Q: What does r²SCAN with independent particles and G0W0's gap, at 589 nm give for KZrSnF7 (space group Pmna) (gap: G0W0, wavelength: 589, thickness: 500)?
A: The refractive index at 589 nm (for photon energies below the direct gap) is 1.55 and the birefringence Δn at 589 nm for a photon energy below the direct gap is 0.015.